DFT results

- Co3Fe8O16 (space group #3): r2SCAN+U unit-cell volume (27 atoms) 291.6 Å³, volume per atom 10.80 Å³
- Hg6S2Se3Te (space group #156): r²SCAN unit-cell volume 351.8 Å³, number of atoms in the cell 12
- CaRh4P3 (space group #123): r²SCAN volume of the unit cell (8 atoms) 119.7 Å³, volume per atom 14.96 Å³
- Sn6STe5 (space group P-3m1): PET-OMat-S (machine-learned potential) unit cell volume 376.5 Å³, number of atoms in the cell 12
- Ba2AlSi3 (space group #44): BEEF-vdW cell volume V (12 atoms) 316.7 Å³
- Zr2TiWSi4 (space group Pmm2): PET-OMat-S (machine-learned potential) unit cell volume 133.2 Å³, number of formula units Z 1
- NiAg8 (space group #139): EAM (force field) volume of the unit cell (Z = 2) 297.9 Å³
- C4H8O5S (space group #8): r2SCAN+D4 conventional cell volume 343.1 Å³, number of atoms in the cell 36
- RhOF3 (space group #136): r2SCAN+rVV10 cell volume V 236.8 Å³, number of formula units Z 4
- Al2Ga2NPAs2 (space group #5): HSE06 unit cell volume (Z = 2) 296.8 Å³
- VPdPt (space group Pmmn): PBEsol conventional cell volume 84.09 Å³, number of atoms in the cell 6
- Cd2B2SiO7 (space group #113): PBEsol volume of the unit cell (Z = 2) 239.4 Å³, volume per atom 9.973 Å³
- Be3Mn2O5 (space group #36): r2SCAN+U+rVV10 unit cell volume (Z = 4) 351.6 Å³
- Ta2RuAl (space group #71): MS0 cell volume V (8 atoms) 125.3 Å³
- RbKMgF4 (space group P-6): PBE0 conventional cell volume 119.6 Å³, number of formula units Z 1
- Al2O3 (space group R-3): SevenNet-0 (machine-learned potential) cell volume (hexagonal axes, Z = 6) 275.2 Å³, volume per atom 9.172 Å³
- monoclinic SrBiO3: r²SCAN unit cell volume (20 atoms) 309.6 Å³
- Au2CdGeS3Se (space group #8): optPBE-vdW unit cell volume (16 atoms) 396.9 Å³
- Ti2Ta3Si4 (space group #14): r2SCAN+SOC conventional cell volume 280.2 Å³, number of formula units Z 2
- Ni5Li (space group P4/mmm): MS1 cell volume (6 atoms) 64.77 Å³, volume per atom 10.79 Å³
- Tl3AsTe3 (space group P213): r2SCAN+rVV10 cell volume V 934.1 Å³, number of formula units Z 4, volume per atom 33.36 Å³
- Ti2Pt2InSb (space group #122): HSE06 cell volume (24 atoms) 468.8 Å³
- Ga4Al2PSb5 (space group #156): r2SCAN+rVV10+SOC cell volume V 327.3 Å³, number of atoms in the cell 12, volume per atom 27.28 Å³
- CsGeB3O7 (space group Pna21): r²SCAN unit cell volume (Z = 4) 662.4 Å³
- RbEuO2 (space group R-3m): PBEsol cell volume (hexagonal axes) 210.6 Å³, number of atoms in the cell 12, volume per atom 17.55 Å³
- Co3NiGeSi3 (space group #6): PET-OMat-S (machine-learned potential) unit cell volume 97.84 Å³, number of atoms in the cell 8
- LuOCl (space group #129): r2SCAN+rVV10 volume of the unit cell 95.29 Å³, number of atoms in the cell 6
- HfTeO5 (space group #15): r2SCAN+rVV10 unit-cell volume (Z = 4) 347.2 Å³
- TaAg5 (space group #12): PBEsol cell volume V 200.2 Å³, number of atoms in the cell 12
- PrHBrCl (space group #160): r2SCAN+rVV10 conventional cell volume (hexagonal axes, Z = 3) 278.8 Å³
- HfGeF8 (space group #15): r2SCAN+rVV10 cell volume V 972.8 Å³, number of atoms in the cell 80
- LaY5IrSe2 (space group #38): PBEsol cell volume (18 atoms) 437.4 Å³